CeAuSi (P-6m2) was studied in DFT-r2SCAN, where its unit-cell volume (Z = 1) equals 67.98 Å³.
Within DFT-r2SCAN, Li2MgIn3 (Pmma) is found to have a conventional cell volume (12 atoms) of 251.6 Å³.
NaCu4S4 (P-3m1) was studied in DFT-r2SCAN, where its volume of the conventional unit cell equals 150.9 Å³ and its number of formula units Z equals 1.
SrPdSn3 (I4mm) was studied in DFT-r2SCAN, where its unit cell volume equals 263.4 Å³ and its number of atoms in the cell equals 10.
dicopper tin trisulfide (Imm2) was studied in DFT-PBEsol, where its unit cell volume equals 234.3 Å³ and its number of formula units Z equals 2.
strontium hafnate (R3m) was studied in DFT-PBE (remark: doubtful), where its unit cell volume (hexagonal axes) equals 211.0 Å³ and its number of atoms in the cell equals 15.
Within r2SCAN+U, AgCuO2 (C2/m) is found to have a unit cell volume (8 atoms) of 95.36 Å³ and a volume per atom of 11.92 Å³.
Within r2SCAN+rVV10, Sc6BiSb2Te3 (C2/m) is found to have a unit cell volume (Z = 2) of 611.5 Å³ and a volume per atom of 25.48 Å³.
LiLaRhSb (F-43m) was studied in DFT-r2SCAN, where its conventional cell volume (16 atoms) equals 320.3 Å³.
La6Al2CO (Fm-3m) was studied in DFT-PBEsol, where its unit cell volume (40 atoms) equals 1033 Å³.
Within HISS, Ti4RuNiAl6 (Imm2) is found to have a unit cell volume of 353.5 Å³ and a number of formula units Z of 2.
Within r2SCAN+U, HfTi3O5 (Imm2) is found to have a unit cell volume of 447.5 Å³ and a number of atoms in the cell of 36.
Within PBE+D3(BJ), WPCl (P-6m2) is found to have a unit cell volume of 101.5 Å³ and a number of formula units Z of 2.
Within DFT-r2SCAN, Sr2ZnPBi (P21/m) is found to have a cell volume of 311.3 Å³ and a number of formula units Z of 2.
Within DFT-r2SCAN, Ti4GaSi7 (I-4m2) is found to have a unit cell volume (24 atoms) of 344.9 Å³ and a volume per atom of 14.37 Å³.
Within revTPSS, Mg3O2S (P-3m1) is found to have a unit cell volume (6 atoms) of 72.12 Å³.